1. MgAuSe2O6 [P-1], neutral O vacancy (2-fold site), 30-atom cell: r2SCAN (remark: doubtful: the average over energy may be far from the value at the Fermi level itself, and can even change the other way) DOS within ~0.4 eV of EF 0.162 states/eV per atom
2. BaAu₂Sb₂ [P4/nmm]: r2SCAN+rVV10 computed Eg 0.0 eV
3. Ta4MoSe9S [R3m]: r2SCAN+rVV10 degree of spin polarization of the current 2 %
4. C₈H₁₂Cd₂O₁₁ [P1̄]: r2SCAN+rVV10 average Bader charge of Cd 1.45 e, average Bader charge of H 0.35 e, average Bader charge of C 0.85 e, average Bader charge of O -1.26 e
5. Ti3B4 [Immm]: HSE06 + spin-orbit coupling intrinsic Seebeck coefficient along the a axis at 300 K -2 μV K⁻¹, intrinsic Seebeck coefficient along the a axis at 600 K -3 μV K⁻¹, intrinsic Seebeck coefficient along the a axis at 900 K -4 μV K⁻¹, undoped b-axis Seebeck coefficient at 300 K -1 μV K⁻¹, undoped b-axis Seebeck coefficient at 600 K -4 μV K⁻¹, undoped b-axis Seebeck coefficient at 900 K -7 μV K⁻¹
6. VRh2Ag [Ama2]: PBEsol Debye temperature from elastic constants 386.7 K
7. Ta2In2CS2 [R-3m]: vdW-DF3-opt2 V/N 19 Å³ per atom
8. Dy₂CuGe₄O₁₂ [P1̄]: r2SCAN (remark: 4f levels left out; 4f moments left out) dE_g/dP 8.9 meV/GPa, computed bandgap volume deformation potential αV -0.84 eV, volume scaling exponent of the magnetic moment 0.04, K 94.7 GPa